First-principles data

Crystal	Symmetry	Method	Result
ε-FeSi	P213	optB88-vdW	unit cell volume (8 atoms) 89.93 Å³
Pd3AgSb8	R-3	r²SCAN	cell volume V (hexagonal axes, Z = 3) 855.7 Å³
MgGeN2	P3m1	LDA	unit cell volume 47.59 Å³; number of atoms in the cell 4
Ga2SbAs	No. 156	PET-OMAD-S (machine-learned potential)	unit cell volume 204.5 Å³; number of formula units Z 2